Calculated properties

With a symmetry test for piezoelectricity, we obtain for PbCl2-type barium bromide chloride in Pnma, no. 62 a highest piezoelectric charge constant in shear of 0.0 pC/N.
Calculations on H3LiO5Se in P1, no. 1 with r2SCAN yield a highest piezoelectric charge constant in shear of 20.9 pC/N and a highest piezoelectric coupling k² for thickness-shear vibration of 9.1 %.